formula & space group & case & method & remark & result \\
\hline
Pb6Se5 & C2/m & electrons & r2SCAN with spin–orbit coupling & The undoped crystal's own electrons and holes change the coefficient by 10 μV/K or more up to 10²¹ per cm³ at 300 K, up to 10²¹ at 600 K and up to 10²¹ at 900 K, and the second set's often at heavier doping and lower temperature too. Those values hang on the overlap, and on giving electrons and holes the same relaxation time. r2SCAN can close a real gap. HSE06 gives these bands no gap & thermoelectric power at 600 K and a carrier density of 1e+18 cm⁻³ -14 μV/K; thermoelectric power at 600 K and a carrier density of 1e+19 cm⁻³ -15 μV/K; thermoelectric power at 600 K and a carrier density of 1e+20 cm⁻³ -23 μV/K; thermoelectric power at 600 K and a carrier density of 1e+21 cm⁻³ -44 μV/K \\
monoclinic hafnium silver zinc fluoride Hf₂Ag₂ZnF₁₄ & #12 & - & r2SCAN50 & - & calculated E_g 2.93 eV \\
ZnMnS2 & R3m & - & DFT-r2SCAN & - & formation enthalpy -1.03 eV atom⁻¹ \\
triclinic ZnGa₂Se₂S₂ & #1 & - & DFT-r2SCAN & - & K_0 48 GPa \\
orthorhombic CdP₂ & - & - & DFT-r2SCAN & - & K_0 62 GPa \\
orthorhombic CaPd₂In₄ intermetallic & #62 & - & DFT-r2SCAN & - & Pd 4d electron count per atom (filled states) 9.4; occupied Pd 4d band centre relative to E_F -3.25 eV; In 5s electron count per atom (filled states) 1.2; occupied In 5s band centre relative to E_F -5.61 eV; In 5p electron count per atom (filled states) 2.1; occupied In 5p band centre relative to E_F -2.92 eV \\
rhombohedral cadmium mercury zinc telluride CdHg₂Zn₂Te₅ & #160 & - & SevenNet-0 (machine-learned potential) & - & minimum optical phonon frequency ω_min at the Γ point (imaginary modes negative) 17.68 1/cm \\
rhombohedral CeGa intermetallic & #166 & - & PBEsol+D3(BJ) & - & volume per atom 19.7 Å³/atom \\
monoclinic Mg₃TeSe₂ & #9 & - & DFT-r2SCAN & - & refractive index for light polarized at θ = 55° from z and φ = 0° from x 2.130; refractive index n_b (E ∥ b) 2.131; refractive index for light polarized at θ = 35° from z and φ = 180° from x 2.133 \\
CaSnSe2 & R-3m & - & DFT-HSE06 & - & calculated direct band gap 1.45 eV; calculated density 4.84 g/cm^3; ΔE vs. competing phases 68 meV/atom \\
perovskite GdScO₃(110)/trigonal GeO₂(10-10) & - & - & r2SCAN+rVV10 & - & minimum distance across the interface d_min 1.73 Å \\
monoclinic PdAg₂Zn₄ intermetallic & #10 & - & DFT-r2SCAN & - & elastic modulus c11 168 GPa; elastic modulus c12 78.6 GPa; elastic modulus c13 87.1 GPa; elastic modulus c22 129 GPa; elastic modulus c23 79.4 GPa; elastic modulus c33 156 GPa \\
rhombohedral terbium cobalt iodide Tb₇CoI₁₂ & #148 & - & r2SCAN+rVV10 & may be too low, without LO-TO splitting & highest phonon frequency ω_max 260 1/cm \\
orthorhombic La₃SbN & #65 & - & r2SCAN+rVV10 & - & formation enthalpy -1.25 eV atom⁻¹ \\
cubic YScGa₄ intermetallic & #216 & - & DFT-r2SCAN & - & Ga 4p electron count per atom (filled states) 2.2; occupied Ga 4p band centre relative to E_F -3.64 eV \\
monoclinic nickel platinum silver oxide NiPtAg₂O₄ & #10 & +1.5% uniaxial strain parallel to [010] & DFT-r2SCAN & - & minimum optical phonon frequency ω_min at the Γ point (imaginary modes negative) 14.48 1/cm \\
tetragonal scandium zirconium aluminum nitride ScZr₂AlN & #123 & - & DFT-r2SCAN & - & imaginary part of the interband dielectric function at 3 eV 16; imaginary part of the interband dielectric function at 5 eV 5.9 \\
tetragonal ytterbium copper silicide YbCu₂Si₂ & #139 & - & DFT-r2SCAN & - & DOS(E_F) 0.52 per eV per atom \\
β-W(111)/rhombohedral InSe(0001) interface & - & - & r2SCAN+rVV10 with HSE06 band edges & this method failed a lab check: a barrier's change between two metals on one substrate & n-type barrier height 0.729 eV; p-type barrier height 0.395 eV \\
Hf2ZrPd2 & P4/mbm & - & DFT-r2SCAN & - & bandgap calculated with spin–orbit coupling (SOC) 0.00 eV \\
hexagonal vanadium phosphide V₁₂P₇ & #174 & - & DFT-r2SCAN & - & ε′(633 nm) -3.5; imaginary part of the dielectric constant at a wavelength of 633 nm 28 \\
cubic Pt₂CuZn intermetallic & #225 & - & DFT-r2SCAN & - & volume per atom 13.7 Å³/atom \\
triclinic Cd₄Al₃GaAs₄O₄ & #1 & - & MACE-MPA-0 (machine-learned potential) & - & Hill shear modulus 19.35 GPa; modulus of elasticity (Hill average) 53.28 GPa; Poisson's ratio (Voigt–Reuss–Hill average) 0.377; polycrystalline longitudinal sound velocity 4.369 km s⁻¹; transverse acoustic velocity v_T in polycrystalline form 1.943 km s⁻¹; θ_D from elastic constants 242.4 K \\
TiVO4 & C2 & - & r2SCAN+U shifted to the HSE06 gap & - & calculated absorption threshold measured from the band-gap energy 0.16 eV; optical absorption edge at 10 μm⁻¹ (direct transitions only) 2.59 eV; direct optical absorption coefficient α at λ = 589 nm 0.86 per μm; ideal PCE at 0.5 μm absorber thickness (direct transitions only) 19.2 % \\
tetragonal UGeS & #129 & - & DFT-r2SCAN & - & plasma energy 2.42 eV; r.m.s. Fermi speed 2.22 ×10⁵ m/s; ρ_0 × λ 22.1 ×10⁻¹⁶ Ω m²; smallest principal plasma frequency 0.55 eV; maximum plasma frequency 2.93 eV; electrical resistivity times electron mean free path (ρ·λ) for transport along the best axis 14.9 ×10⁻¹⁶ Ω m² \\
inverse spinel Mg₂TiO₄ & #74 & +3% equibiaxial strain in (010) & DFT-r2SCAN & - & m_e* 1.38 m0 \\
cubic ScPdAuZn intermetallic & #216 & - & DFT-r2SCAN & - & elastic modulus c11 146 GPa; elastic modulus c12 120 GPa; elastic modulus c44 46.7 GPa \\
tetragonal thorium iron germanide ThFe₂Ge₂ & #139 & - & DFT-r2SCAN & - & Th-6d N(E_F) per eV per Th atom 0.31; Th-5f N(E_F) per eV per Th atom 0.18; Fe-3d N(E_F) per eV per Fe atom 0.51; Ge-4s N(E_F) per eV per Ge atom 0.014; Ge-4p N(E_F) per eV per Ge atom 0.068 \\
D019 Fe3Ge & P63/mmc & at 600 K & DFT-r2SCAN & - & phonon frequency below which 50% of the heat is carried 103 1/cm; phonon frequency below which 90% of the heat is carried 198 1/cm \\
tetragonal VRhPt₂ intermetallic & #123 & - & DFT-r2SCAN & - & slope of ln(magnetic moment) vs. ln(volume) 3.11; B 254 GPa \\
orthorhombic Sc₂Ni₃Zn₄ intermetallic & #69 & - & DFT-r2SCAN & - & hyperbolic window width 0.00 eV; mean imaginary dielectric constant ε₂ due to interband transitions at wavelengths of 800 to 2500 nm 48 \\
tetragonal strontium iridium palladium germanide Sr₂Ir₃PdGe₄ & #115 & - & DFT-r2SCAN & - & strontium electric field gradient (V_zz) 2.21 ×10²¹ V/m²; EFG asymmetry parameter η at the Sr site 0.65; absolute value of eQV_zz/h at the strontium nucleus 16.3 MHz; highest-frequency Sr NQR line 2.62 MHz; palladium electric field gradient (V_zz) 8.05 ×10²¹ V/m²; EFG asymmetry parameter η at the Pd site 0.00 \\